Simulation summary

Formula	Space group	Case	Theory	Result
Ni9SnGe2	P4/mmm	119Sn Mössbauer spectrum	r2SCAN	isomer shift at Sn nuclei (CaSnO₃ or SnO₂ standard) 1.43 mm/s; ΔEQ(Sn) -0.17 mm/s; electric field gradient Vzz at Sn 2.05 ×10²¹ V/m²; ηQ(Sn) 0.00
tetragonal Tb₂Pd₂In	P4/mbm	-	PBEsol	volume per atom 21.3 Å³/atom